- Ta2Pd4AgHg2 (C2/m): mBEEF calculated energy band gap 0.00 eV
- trigonal indium gallium aluminum arsenide In2Ga3AlAs6 (#156): HSE06 hybrid DFT calculated energy band gap 0.88 eV
- SrBi2Nb2O9 (Cmc21), on the r2SCAN structure: G0W0 from HSE06 calculated energy band gap 4.24 eV; vs experimental value: band gap = 3.43 eV (orthorhombic)
- monoclinic Ca2NiCoSi4O12 (#5): r2SCAN+U calculated energy band gap 3.80 eV
- GaAl2As3 (I-4m2), on the lattice of GaAl2P3: r2SCAN meta-GGA calculated energy band gap 1.58 eV
- triclinic Ca(OH)Cl·4H2O (#2): HSE06 hybrid DFT calculated energy band gap 6.29 eV
- CeRhSb (Pnma): HSE06 hybrid DFT calculated energy band gap 0.00 eV
- orthorhombic rubidium lithium plutonium sulfide RbLiPuS3 (#63): HSE06 hybrid DFT calculated energy band gap 1.57 eV
- monoclinic lithium cerium neptunium selenide Li3CeNp2Se6 (#12): HSE06 hybrid DFT calculated energy band gap 1.35 eV
- RbF (Fm-3m), on the lattice of CsF: LDA (VWN) calculated energy band gap 4.76 eV; vs experimental value: unstrained RbF (rock salt, Fm-3m): band gap = 10.3 eV (mostly low-temperature values)
- monoclinic strontium magnesium hydride Sr6Mg7H26 (#12): HSE06 hybrid DFT calculated energy band gap 3.94 eV
- tetragonal Mg-Pt-Ag-In compound Mg5Pt2AgIn2 (#127): r2SCAN meta-GGA calculated energy band gap 0.00 eV